Boltzmann equation in r2SCAN+U gives Mg4MnO5 (I4/m) (temperature: 300) (remark: without scattering by spins) a r2SCAN+U BTE lattice thermal conductivity κ$_{lat}$ at 300 K, averaged over x, y and z of 19.21 W/(m·K), a smallest principal value of the r2SCAN+U lattice thermal conductivity tensor at 300 K of 18.7 W/(m·K) and a lattice thermal conductivity anisotropy κ$_{max}$/κ$_{min}$ at 300 K (r2SCAN+U, BTE) of 1.04.